Calculations on Ag1 Pd4 V1 in Pmmm with r2SCAN meta-GGA yield a V 3d electron count per atom (filled states) of 3.7, an occupied V 3d band center relative to the Fermi level of -1.88 eV, a Pd 4d electron count per atom (filled states) of 9.3, an occupied Pd 4d band center relative to the Fermi level of -2.79 eV, an Ag 4d electron count per atom (filled states) of 9.8 and an occupied Ag 4d band center relative to the Fermi level of -4.48 eV. Calculations on C1 N1 Sc4 Sn2 in P-3m1 with PBEsol + SOC yield a λ of 0.26, a relative contribution of the three lowest phonon branches to λ of 30 %, a superconducting critical temperature T_c of 0.00 K, a T_c^aniso of 0.00 K, an electronic specific heat coefficient γ including electron-phonon enhancement of 11 mJ/(K² mol of formula units) and a density of states at the Fermi level for both spins of 0.45 per eV per atom. With r2SCAN+U, we obtain for O13 Sr2 Ti6 in C2/m a total magnetic moment per atom of 0.00 μB/atom. Calculations on Cs2 F8 Sb1 in C2/m with r2SCAN shifted to the HSE06 gap yield a direct optical absorption onset E_onset at 1 μm⁻¹ of 4.50 eV, a theoretical E_onset − E_g of 0.12 eV, a direct optical absorption onset E_onset at 10 μm⁻¹ of 5.07 eV, a direct-transition absorption coefficient α(589 nm) of 0.00 per μm and an ideal solar cell efficiency η (thickness L = 0.5 μm, direct absorption) of 0.0 %.